compound; space group; system; functional; n-type Seebeck coefficient S (10¹⁹ cm⁻³, 900 K, AMSET) [μV/K]; AMSET power factor at 900 K and optimal electron doping [μW/(cm K²)]; peak n-type thermoelectric power factor S²σ at 900 K along the most favorable axis, from AMSET [μW/(cm K²)]; best-to-worst-axis S²σ ratio at 900 K from AMSET, at the electron concentration that maximizes the best-axis S²σ; maximum n-type thermoelectric figure of merit at 900 K for an assumed κL
marcasite-type RuTe2; Pnnm; temperature: 900, bands: hse06, carriers: electrons, doping: 19; AMSET without the carriers' screening of phonons (r2SCAN's bands fitted to HSE06's, with spin-orbit coupling); -547; 62.2; 80.1; 1.8; 2.13